formula, space group, theory, remark, result
spinel Si3N4, -, AFQMC on cohesion (against r²SCAN), -, correction by AFQMC to the cohesive energy 0.11 eV per atom
CdPdNpO6, P-31c, DFT (r2SCAN), -, electron mass (in the ab plane) 5.2 m_e; electron mass (along c) 7.1 m_e
Sb(TeO3)Cl, Pnma, hybrid DFT (HSE06), -, calculated least direct gap 4.56 eV; calculated band gap with spin-orbit coupling 4.42 eV; calculated least direct gap with spin-orbit coupling 4.48 eV
Zn3GaRhO6, "R3m, no. 160", DFT (r2SCAN), -, mean Bader charge (Zn) 1.30 e; mean Bader charge (Ga) 1.99 e; mean Bader charge (Rh) 1.35 e; mean Bader charge (O) -1.21 e
I4/mmm Bi2O2Se(112) on Fm-3m BaO(100), -, r²SCAN+rVV10 with HSE06 band edges, -, valence offset (film less substrate) 0.380 eV; conduction offset (film less substrate) -1.90 eV
ZrFeP, P4/nmm, DFT (r2SCAN), -, nearest neighbours (Fe–P) 2.43 Å; nearest neighbours (Zr–P) 2.68 Å
K2NbCl2Br4, "C2/m, no. 12", DFT (LDA), -, density of states within about 0.2 eV of the Fermi level 1.065 states/eV per atom
a-Zr0.44Y0.28Hf0.15Si0.13Ox, -, r²SCAN+rVV10, a learned potential made the glass, density 5.621 g/cm³; Young's modulus 123.070 GPa; mean coordination of the cations 6.127; mean bond length 2.140 Å; formation energy -3.648 eV/atom
TiAuAg2, "I4/mmm, no. 139", optB88-vdW, -, net magnetic moment 0.16 μB/atom
Sc2Rh3Au3, "Pmmm, no. 47", DFT (r2SCAN), -, interband ε2 (0.5 eV) 49; interband ε2 (0.75 eV) 25; interband ε2 (1 eV) 14; interband ε2 (1.25 eV) 18; interband ε2 (1.5 eV) 21; interband ε2 (2 eV) 36
Ni2Pd13, "P-1, no. 2", DFT (r2SCAN), -, elastic constant (C11) 271 GPa; elastic constant (C12) 128 GPa; elastic constant (C13) 144 GPa; elastic constant (C22) 288 GPa; elastic constant (C23) 129 GPa; elastic constant (C33) 266 GPa
Fm-3m MgSe(100) on C2/m As2Te3(001), -, r²SCAN+rVV10 with HSE06 band edges, -, valence offset (film less substrate) -0.56 eV; conduction offset (film less substrate) 1.31 eV
PbBiVO5, "C2/m, no. 12", DFT (r2SCAN), -, "electrons per atom (filled shells, Bi 6p) 1.3; band centre from the valence band top (filled shells, Bi 6p) -3.73 eV; electrons per atom (filled shells, V 3d) 3.0; band centre from the valence band top (filled shells, V 3d) -3.41 eV; electrons per atom (filled shells, O 2p) 4.9; band centre from the valence band top (filled shells, O 2p) -2.50 eV"
Mg12ZnGa3, "P4/mmm, no. 123", DFT (r2SCAN), -, colour CIELAB (L*) 92; colour CIELAB (a*) 2; colour CIELAB (b*) 1; colour CIELAB (C*) 2
Au4In3Sn3, "P3m1, no. 156", DFT (r2SCAN), -, reflectance (450 nm) 74 %; reflectance (550 nm) 77 %; reflectance (633 nm) 78 %; reflectance (650 nm) 78 %
W3Al4Ge2, "C2, no. 5", DFT (r2SCAN), -, colour CIELAB (L*) 72; colour CIELAB (a*) 2; colour CIELAB (b*) 2; colour CIELAB (C*) 3